## ordered HfSi0.25Ge0.75 (Pm-3m)
r²SCAN results
calculated E_g: 0.0 eV